Calculations on Ca3Lu8O16Sr (Pm) with DFT (r2SCAN) yield a unit-cell volume of 373.5 Å³ and a number of atoms in the cell of 28.
With PET-OMAD-S+D3(BJ) (machine-learned potential), we obtain for Bi2O2S (Pnnm) (remark: doubtful) a conventional cell volume of 168.0 Å³ and a number of formula units Z of 2.
Calculations on BiBrSe (P6_3mc) with vdW-DF3-opt1 yield a unit cell volume (Z = 2) of 185.4 Å³ and a volume per atom of 30.90 Å³.
Calculations on Pb25Mg7Se8S24 (R3m) with r2SCAN+rVV10 yield a unit cell volume (hexagonal axes, Z = 3) of 4823 Å³ and a volume per atom of 25.12 Å³.
Calculations on GaTe (C2/m) with r2SCAN+rVV10 yield a cell volume of 261.9 Å³, a number of formula units Z of 4 and a volume per atom of 32.74 Å³.
With DFT (r2SCAN), we obtain for InMg2Tl (R-3m) a conventional cell volume (hexagonal axes) of 286.1 Å³ and a number of formula units Z of 3.
Calculations on BInO2 (P2_1) with optB86b-vdW yield a unit cell volume (8 atoms) of 130.0 Å³ and a volume per atom of 16.25 Å³.
With hybrid DFT (HSE06), we obtain for SrHN (I4mm) a volume of the unit cell (Z = 2) of 85.68 Å³.
With DFT (PBEsol), we obtain for Cs2I4O2U (C2/m) a volume of the unit cell (18 atoms) of 692.8 Å³.
Calculations on La2NiAg (P4/mmm) with DFT (r2SCAN) yield a conventional cell volume (Z = 1) of 99.00 Å³.
Calculations on B5MgNaTbZr2 (R-3m) with r2SCAN+rVV10 yield a cell volume (hexagonal axes, 60 atoms) of 876.6 Å³.
With DFT (r2SCAN), we obtain for Ca2ZrTiN4 (P4mm) a cell volume (8 atoms) of 117.5 Å³.
Calculations on AlTa (Immm) with AM05 yield a unit cell volume of 136.0 Å³, a number of formula units Z of 4 and a volume per atom of 17.00 Å³.
With DFT (PBE), we obtain for AgAu (P4/mmm) a unit-cell volume (Z = 1) of 35.40 Å³.
Calculations on AgPdZr4 (P4/mmm) with DFT (r2SCAN) yield a conventional cell volume of 124.0 Å³ and a number of formula units Z of 1.
Calculations on SrCaSbI (Pmmm) with PET-OMAD-S (machine-learned potential) yield a volume of the conventional unit cell of 138.1 Å³, a number of atoms in the cell of 4 and a volume per atom of 34.52 Å³.
Calculations on MoTa2 (Fmmm) with optB86b-vdW yield a volume of the unit cell of 204.8 Å³, a number of formula units Z of 4 and a volume per atom of 17.07 Å³.
With DFT (PBEsol), we obtain for AgIrRu2 (Pmm2) a unit cell volume (Z = 4) of 229.2 Å³.
Calculations on F7FeGeNa (Imma) with DFT (r2SCAN) yield a unit-cell volume (Z = 4) of 571.6 Å³.
Calculations on CoIrZn6 (Pmm2) with MACE-MPA-0 (machine-learned potential) yield a volume of the unit cell of 108.5 Å³ and a number of formula units Z of 1.
Calculations on Bi2FeGaO6 (P1) with DFT (r2SCAN) yield a unit cell volume (Z = 1) of 133.5 Å³.
With DFT-LDA, we obtain for β-TaNO (P21/c) a unit-cell volume of 125.1 Å³, a number of atoms in the cell of 12 and a volume per atom of 10.43 Å³.
Calculations on Pb2PdCl6 (P21/c) with CHGNet 0.3.0 (machine-learned potential) yield a unit cell volume (18 atoms) of 496.4 Å³.
Calculations on LiNdS2 (Pmma) with DFT (r2SCAN) yield a volume of the unit cell of 366.2 Å³ and a number of formula units Z of 4.